[DFT-r2SCAN] Au7Zn5 (space group C2/m, no. 12): mean Bader charge (Au) = -0.42 e, mean Bader charge (Zn) = 0.59 e
[r²SCAN+rVV10] Tl2SnGeBr6 (space group P21/c, no. 14): mean Bader charge (Tl) = 0.71 e, mean Bader charge (Sn) = 1.19 e, mean Bader charge (Ge) = 1.01 e, mean Bader charge (Br) = -0.60 e
[r²SCAN+rVV10] FrHBr2 (space group C2/c): mean Bader charge (Fr) = 0.87 e, mean Bader charge (H) = 0.27 e, mean Bader charge (Br) = -0.57 e
[r²SCAN+U+rVV10] NiSe2O5 (space group C2/c, no. 15): mean Bader charge (Ni) = 1.41 e, mean Bader charge (Se) = 2.09 e, mean Bader charge (O) = -1.12 e
[r²SCAN+U] Ce(OH)2Cl (space group P21/m): mean Bader charge (Ce) = 2.22 e, mean Bader charge (O) = -1.30 e, mean Bader charge (H) = 0.58 e, mean Bader charge (Cl) = -0.78 e
[r²SCAN+rVV10] Ba6P2SBr2 (space group C2/m, no. 12): mean Bader charge (Ba) = 1.26 e, mean Bader charge (P) = -1.93 e, mean Bader charge (S) = -1.51 e, mean Bader charge (Br) = -0.91 e
[r²SCAN+rVV10] Ba2ZnSbSe5 (space group Cmc21, no. 36): mean Bader charge (Ba) = 1.44 e, mean Bader charge (Zn) = 0.78 e, mean Bader charge (Sb) = 1.12 e, mean Bader charge (Se) = -0.96 e
[r²SCAN+rVV10] CsAlP2TeS6 (space group C2, no. 5): mean Bader charge (Cs) = 0.85 e, mean Bader charge (Al) = 2.36 e, mean Bader charge (P) = 1.19 e, mean Bader charge (Te) = 0.19 e, mean Bader charge (S) = -0.96 e
[r²SCAN+rVV10] Ta2PdSe4S2 (space group C2/m, no. 12): mean Bader charge (Pd) = 0.13 e, mean Bader charge (Ta) = 1.95 e, mean Bader charge (Se) = -0.57 e, mean Bader charge (S) = -0.88 e
[r²SCAN+rVV10] CsAgO (space group I4/mmm, no. 139): mean Bader charge (Cs) = 0.80 e, mean Bader charge (Ag) = 0.34 e, mean Bader charge (O) = -1.14 e
[DFT-r2SCAN] Sr2Pd3P3 (space group Immm, no. 71): mean Bader charge (Sr) = 1.42 e, mean Bader charge (Pd) = -0.33 e, mean Bader charge (P) = -0.61 e
[DFT-r2SCAN] Na2PtSe3 (space group C2/m, no. 12): mean Bader charge (Na) = 0.84 e, mean Bader charge (Pt) = 0.25 e, mean Bader charge (Se) = -0.64 e
[DFT-r2SCAN] MgAuGa2 (space group Cmcm, no. 63): mean Bader charge (Mg) = 1.60 e, mean Bader charge (Au) = -1.73 e, mean Bader charge (Ga) = 0.06 e
[DFT-r2SCAN] Li2PdAl (space group F-43m, no. 216): mean Bader charge (Li) = 0.84 e, mean Bader charge (Pd) = -2.50 e, mean Bader charge (Al) = 0.83 e
[DFT-r2SCAN] YbThSi2O7 (space group C2): mean Bader charge (Yb) = 1.73 e, mean Bader charge (Th) = 2.80 e, mean Bader charge (Si) = 3.33 e, mean Bader charge (O) = -1.60 e
[DFT-r2SCAN] Na2CuF5 (space group Imm2, no. 44): mean Bader charge (Na) = 0.92 e, mean Bader charge (Cu) = 1.72 e, mean Bader charge (F) = -0.71 e
[r²SCAN+rVV10] AgSn2TeS3 (space group R-3m, no. 166): mean Bader charge (Ag) = 0.42 e, mean Bader charge (Sn) = 1.36 e, mean Bader charge (Te) = -0.50 e, mean Bader charge (S) = -0.88 e
[DFT-r2SCAN] Rb2MgSnF6 (space group Fm-3m, no. 225): mean Bader charge (Rb) = 0.90 e, mean Bader charge (Mg) = 1.79 e, mean Bader charge (Sn) = 1.65 e, mean Bader charge (F) = -0.87 e
[DFT-r2SCAN] LiBa2Al(CN2)4 (space group P212121, no. 19): mean Bader charge (Li) = 0.89 e, mean Bader charge (Ba) = 1.63 e, mean Bader charge (Al) = 2.52 e, mean Bader charge (C) = 1.74 e, mean Bader charge (N) = -1.71 e
[r²SCAN+rVV10] C3N (space group Cmmm): mean Bader charge (C) = 0.00 e, mean Bader charge (N) = -0.01 e
[DFT-r2SCAN] GaSb3(PO4)6 (space group R3, no. 146): mean Bader charge (Ga) = 2.19 e, mean Bader charge (Sb) = 3.29 e, mean Bader charge (P) = 3.91 e, mean Bader charge (O) = -1.48 e
[r²SCAN+U] YMnO4 (space group I41/amd, no. 141): mean Bader charge (Y) = 2.31 e, mean Bader charge (Mn) = 2.01 e, mean Bader charge (O) = -1.08 e
[r²SCAN+rVV10] C22H26CuF6N6O2Si (space group P-1, no. 2): mean Bader charge (N) = -1.33 e, mean Bader charge (H) = 0.15 e, mean Bader charge (Cu) = 1.16 e, mean Bader charge (Si) = 3.41 e, mean Bader charge (C) = 0.32 e, mean Bader charge (O) = -1.19 e
[r²SCAN+rVV10] C7H5ClO2Os (space group P21/c, no. 14): mean Bader charge (Os) = 1.07 e, mean Bader charge (H) = 0.14 e, mean Bader charge (C) = 0.17 e, mean Bader charge (O) = -1.20 e, mean Bader charge (Cl) = -0.58 e